First-principles data

crystal	symmetry	method	unit cell volume [Å³]	number of atoms in the cell
orthorhombic BiCoO$_{3}$	Pnma	r²SCAN	218.0	20